[r²SCAN, harmonic, at constant volume] Zr4N5 (I4/m): harmonic heat capacity at 298 K by r2SCAN = 174.6 J/(mol K)